{"compound": "Sc3O4At", "space_group": "P4/mmm", "method": "HSE06", "volume of the unit cell [Å³]": 125.2, "number of atoms in the cell": 8, "volume per atom [Å³]": 15.65}
{"compound": "potassium tetrafluoroargentate(II) (K2AgF4)", "space_group": "C2/m", "method": "GGA-PBE", "unit cell volume [Å³]": 250.1, "number of atoms in the cell": 14}
{"compound": "SnZn2O3", "space_group": "P6_3mc", "method": "GGA-PBE", "unit cell volume (Z = 2) [Å³]": 174.7}
{"compound": "yttrium scandate (YScO3)", "space_group": "Imma", "method": "LDA", "volume of the conventional unit cell (Z = 4) [Å³]": 239.4}
{"compound": "ZrTiVN3", "space_group": "P3m1", "method": "PET-OMat-S (machine-learned potential)", "volume of the unit cell [Å³]": 61.13, "number of atoms in the cell": 6}
{"compound": "AgGaOS", "space_group": "P3m1", "method": "GGA-PBEsol", "cell volume (Z = 1) [Å³]": 65.04, "volume per atom [Å³]": 16.26}
{"compound": "AuGeSb", "space_group": "F-43m", "method": "MACE-MPA-0 (machine-learned potential)", "volume of the unit cell [Å³]": 288.0, "number of formula units Z": 4}
{"compound": "SnPb3Te4", "space_group": "Pm-3m", "method": "r²SCAN", "unit-cell volume (Z = 1) [Å³]": 274.1, "volume per atom [Å³]": 34.27}
{"compound": "NiCu", "space_group": "P-3m1", "method": "GGA-PBEsol", "unit-cell volume [Å³]": 43.36, "number of atoms in the cell": 4}
{"compound": "BaNiCuSi", "space_group": "P-6m2", "method": "r²SCAN", "volume of the unit cell (Z = 2) [Å³]": 163.5}
{"compound": "Zr2FeAs2", "space_group": "P6_3/mmc", "method": "r²SCAN", "conventional cell volume [Å³]": 173.0, "number of atoms in the cell": 10}
{"compound": "MoPd8", "space_group": "I4/mmm", "method": "GGA-PBEsol", "cell volume [Å³]": 261.5, "number of formula units Z": 2}
{"compound": "Ta2W2S7Te", "space_group": "P3m1", "method": "rev-vdW-DF2", "unit cell volume [Å³]": 234.2, "number of formula units Z": 1}
{"compound": "gallium antimonide (GaSb)", "method": "GGA-PBE", "unit cell volume [Å³]": 239.9, "number of atoms in the cell": 8}
{"compound": "CaMg5As4", "space_group": "P-3m1", "method": "PET-OMAD-S (machine-learned potential)", "unit cell volume [Å³]": 219.3, "number of atoms in the cell": 10, "volume per atom [Å³]": 21.93}
{"compound": "rock salt aluminum nitride", "method": "AFQMC", "unit-cell volume [Å³]": 66.33, "number of formula units Z": 4, "volume per atom [Å³]": 8.292}
{"compound": "LiReSbBi", "space_group": "I4/mmm", "method": "GGA-PBEsol", "cell volume [Å³]": 341.6, "number of atoms in the cell": 16}
{"compound": "InGa2B2P5", "space_group": "R3m", "method": "PET-MAD-S 1.6 (machine-learned potential)", "unit cell volume (hexagonal axes) [Å³]": 527.9, "number of formula units Z": 3}
{"compound": "HfMoSi2C4", "space_group": "P3m1", "method": "GGA-PBEsol", "unit-cell volume [Å³]": 97.75, "number of atoms in the cell": 8}
{"compound": "TaMo8", "space_group": "I4/mmm", "method": "EAM (force field)", "volume of the unit cell (Z = 2) [Å³]": 284.9}
{"compound": "In8Ga", "space_group": "I4/mmm", "method": "GGA-PBEsol", "unit-cell volume [Å³]": 445.7, "number of formula units Z": 2}
{"compound": "TlSe-type thallium indium diselenide", "method": "vdW-DF3-opt2", "cell volume [Å³]": 447.0, "number of atoms in the cell": 16}
{"compound": "Rb3Nb2AsSe11", "space_group": "Cc", "method": "r²SCAN", "volume of the unit cell (68 atoms) [Å³]": 2076}
{"compound": "SiGe5", "space_group": "P2_1", "method": "GGA-PBEsol", "volume of the unit cell [Å³]": 239.2, "number of atoms in the cell": 12}
{"compound": "AgCdI3", "space_group": "C2/m", "method": "rVV10", "unit cell volume [Å³]": 714.1, "number of formula units Z": 4}
{"compound": "BAlAsSb", "space_group": "R3m", "method": "GGA-PBEsol", "unit cell volume (hexagonal axes, Z = 3) [Å³]": 247.2}
{"compound": "ZnCd3Te4", "space_group": "P-43m", "method": "PBE+D3", "volume of the conventional unit cell [Å³]": 265.3, "number of atoms in the cell": 8}
{"compound": "ZrPt3Si2Ge2", "space_group": "Pm", "method": "MACE-MPA-0 (machine-learned potential)", "unit cell volume [Å³]": 136.7, "number of atoms in the cell": 8}
{"compound": "Mn2Co2PdNi3", "space_group": "Pmm2", "method": "WC", "volume of the conventional unit cell [Å³]": 90.96, "number of atoms in the cell": 8}
{"compound": "PuPd2GeSi", "space_group": "I4mm", "method": "r²SCAN", "unit cell volume (10 atoms) [Å³]": 179.2}
{"compound": "In3AlAs2Sb2", "space_group": "P-4m2", "method": "mBEEF", "unit-cell volume [Å³]": 239.1, "number of formula units Z": 1, "volume per atom [Å³]": 29.89}
{"compound": "quartz-type germanium dioxide", "method": "GGA-PBEsol", "unit cell volume (Z = 3) [Å³]": 117.7}